DFT (r2SCAN) gives orthorhombic Al1 Ca2 Ga1 N2 (Pmma) a conventional cell volume (12 atoms) of 191.9 Å³.
DFT (LDA) predicts that CuBS2 (I-42d) has a conventional cell volume (16 atoms) of 215.0 Å³.
r2SCAN+SOC predicts that NiAs-type RhBi (P63/mmc) has a unit cell volume of 84.24 Å³ and a number of formula units Z of 2.
DFT-PBEsol gives hexagonal As1 Cu1 Sn1 (P6_3mc) a unit-cell volume (6 atoms) of 131.4 Å³.
r2SCANh gives monoclinic In2Ge2O7 a conventional cell volume of 282.9 Å³ and a number of atoms in the cell of 22.
DFT (r2SCAN) predicts that FeNiBe2Si (I4mm) has a cell volume of 93.30 Å³, a number of formula units Z of 2 and a volume per atom of 9.330 Å³.
DFT (r2SCAN) predicts that NaScMnCl6 (P312) has a unit-cell volume of 221.1 Å³ and a number of formula units Z of 1.
DFT (r2SCAN) predicts that orthorhombic Mg1 N3 Zr2 (Pnma) has a unit-cell volume (24 atoms) of 277.4 Å³.
GFN1-xTB (tight binding) predicts that orthorhombic As3 In4 P1 (Amm2) has a cell volume V of 442.5 Å³ and a number of atoms in the cell of 16.
DFT (r2SCAN) gives orthorhombic F1 La5 N4 (Immm) a unit cell volume (Z = 2) of 368.0 Å³ and a volume per atom of 18.40 Å³.
r2SCAN+D3(BJ)-ATM gives cubic O1 Rb6 Te2 (Fm-3m) a unit-cell volume of 1324 Å³ and a number of atoms in the cell of 36.
CHGNet 0.3.0 (machine-learned potential) predicts that monoclinic Co2 Ge1 Si1 (P2_1) has a cell volume of 93.08 Å³ and a number of formula units Z of 2.
CHGNet 0.3.0 (machine-learned potential) predicts that ScFeO3 (R-3c) has a unit cell volume (hexagonal axes) of 328.9 Å³ and a number of formula units Z of 6.
PET-OMAD-S (machine-learned potential) gives orthorhombic Sb3 Te1 Y4 (Pmm2) a unit cell volume of 234.8 Å³, a number of atoms in the cell of 8 and a volume per atom of 29.35 Å³.
DFT-PBEsol gives tetragonal Al8 Fe4 U1 (I4/mmm) a unit cell volume of 364.6 Å³ and a number of atoms in the cell of 26.
DFT-PBEsol predicts that monoclinic Al3 Ca2 Ir2 (C2/m) has a volume of the conventional unit cell (14 atoms) of 272.6 Å³ and a volume per atom of 19.47 Å³.
r2SCAN+D3(BJ)-ATM gives tetragonal Al1 Li1 Se2 (I-42d) a volume of the conventional unit cell (Z = 4) of 364.8 Å³.
DFT (r2SCAN) predicts that tetragonal Ba1 Mg1 Sr4 (P4/mmm) has a cell volume of 310.9 Å³ and a number of atoms in the cell of 6.
MACE-MPA-0+D3(BJ) (machine-learned potential) predicts that hexagonal Al2 Se1 Te1 (P-6m2) has a unit cell volume of 218.2 Å³, a number of atoms in the cell of 8 and a volume per atom of 27.28 Å³.
PET-MAD-S 1.6 (machine-learned potential) predicts that zinc-blende GaP (F-43m) has a unit cell volume (8 atoms) of 161.8 Å³.
PET-MAD-S 1.6 (machine-learned potential) predicts that orthorhombic In3 Sc1 Ti2 (Cmmm) has a unit cell volume (Z = 2) of 240.7 Å³ and a volume per atom of 20.06 Å³.
DFT-PBEsol gives rhombohedral Al1 In3 Sb4 (R3m) a volume of the unit cell (hexagonal axes) of 798.7 Å³ and a number of formula units Z of 3.
DFT-PBEsol predicts that UZn2Ge2 (I4/mmm) has a conventional cell volume (Z = 2) of 175.0 Å³.
SevenNet-0 (machine-learned potential) gives rhombohedral Ca3 O8 Ta2 (R-3m) a unit cell volume (hexagonal axes, Z = 3) of 587.7 Å³.
r2SCAN-L gives orthorhombic Al1 Ga1 P2 (Pmm2) a cell volume (12 atoms) of 243.4 Å³.
DFT (r2SCAN) predicts that orthorhombic Al2 Cu2 Pd3 Pt1 (Fmm2) has a unit cell volume (Z = 4) of 435.9 Å³ and a volume per atom of 13.62 Å³.
DFT (r2SCAN) gives orthorhombic Ga2 In1 La3 Rh2 (Amm2) a volume of the unit cell of 387.5 Å³ and a number of formula units Z of 2.
DFT (r2SCAN) gives hexagonal B1 Co3 Mn1 Y1 (P6/mmm) a conventional cell volume of 155.3 Å³ and a number of atoms in the cell of 12.
GFN1-xTB (tight binding) predicts that tetragonal Ru8 Ta1 (I4/mmm) has a unit-cell volume of 252.8 Å³ and a number of atoms in the cell of 18.
DFT (r2SCAN) predicts that A15 V3Sb (Pm-3n) has a volume of the unit cell of 118.0 Å³ and a number of atoms in the cell of 8.
r2SCAN+D3(BJ) gives TeS2 (P212121) a cell volume (Z = 4) of 333.7 Å³ and a volume per atom of 27.80 Å³.
DFT-PBE predicts that tetragonal Ge1 Mn1 Te4 Tl2 (I-42m) has a cell volume (16 atoms) of 519.0 Å³ and a volume per atom of 32.44 Å³.